Computed values

| compound | symmetry | method | remark | result |
|---|---|---|---|---|
| ZrRhNiGa | F-43m | LDA | - | conventional cell volume 229.1 Å³; number of atoms in the cell 16 |
| PdFe6 | C2/m | SevenNet-0 (machine-learned potential) | - | conventional cell volume (Z = 2) 172.5 Å³ |
| Fe5Be2Si | I4/mcm | r²SCAN | - | conventional cell volume (Z = 4) 337.3 Å³ |
| Al5As4Sb | Imm2 | PBEsol | doubtful: two programs disagree under PBEsol | conventional cell volume 480.0 Å³; number of formula units Z 2 |
| zincblende cadmium selenide | - | r²SCAN | - | conventional cell volume (8 atoms) 230.7 Å³ |
| CoPd3Ni4 | P4/mmm | r²SCAN | - | conventional cell volume (Z = 1) 98.73 Å³ |
| CaCo3SiGe3O12 | R-3 | PBEsol | - | conventional cell volume (hexagonal axes, 60 atoms) 558.7 Å³; volume per atom 9.312 Å³ |
| zirconium dialuminide | Fd-3m | r²SCAN | - | conventional cell volume (24 atoms) 422.2 Å³ |
| cubic tricopper arsenide | - | PBEsol | - | conventional cell volume (Z = 16) 857.6 Å³ |
| FePt2Mn | Cmmm | MACE-MPA-0 (machine-learned potential) | - | conventional cell volume 114.8 Å³; number of formula units Z 2 |
| MoHf2C3 | P3m1 | r²SCAN | - | conventional cell volume 88.23 Å³; number of formula units Z 1 |
| ScTe2Sb3Se | R3m | PBE | - | conventional cell volume (hexagonal axes, Z = 3) 618.0 Å³; volume per atom 29.43 Å³ |
| PtBrCl2 | C2/c | PBEsol | - | conventional cell volume 763.8 Å³; number of formula units Z 8 |
| RbLi6VO6 | R-3m | PBE+U | - | conventional cell volume (hexagonal axes, Z = 3) 416.2 Å³ |
| CaGeP2 | I-42d | SevenNet-0+D3(BJ) (machine-learned potential) | doubtful: it relaxed to a cell whose proportions differ from the given one's by over 8% | conventional cell volume (16 atoms) 338.8 Å³ |
| rock-salt NaCl | Fm-3m | PET-MAD-S 1.6 (machine-learned potential) | - | conventional cell volume (Z = 4) 175.9 Å³ |
| MoB-type tungsten monoboride | - | PBEsol | - | conventional cell volume (16 atoms) 164.5 Å³ |
| Ru2CoAl3 | P4/mmm | LDA | - | conventional cell volume (Z = 1) 74.03 Å³ |
| Si4TeS7 | P1 | r2SCAN+D3(BJ) | - | conventional cell volume 313.0 Å³; number of formula units Z 1 |
| WPd3 | P63/mmc | vdW-DF3-opt2 | - | conventional cell volume (Z = 2) 119.4 Å³ |
| FeIr2 | P-3m1 | r²SCAN | - | conventional cell volume (3 atoms) 40.82 Å³ |
| cadmium phosphide | Pn-3m | PBEsol | - | conventional cell volume 236.5 Å³; number of formula units Z 2; volume per atom 23.65 Å³ |
| La2Rh | P-3m1 | vdW-DF | - | conventional cell volume 105.4 Å³; number of formula units Z 1 |
| Ag3Sn4Te8 | C2/m | r2SCAN+rVV10 | - | conventional cell volume (30 atoms) 861.9 Å³ |